DFT results

According to r2SCAN, hexagonal ZrTaNi6 [#187] (remark: metallic, and in good metals electrons carry most of the heat) has a B/G of 2.41, a vl of 5.67 km/s, a shear-wave speed cs of 2.93 km/s, an average sound speed v_avg of 3.28 km/s, a θ_Debye of 423 K and a κ_min of 1.2 W/mK.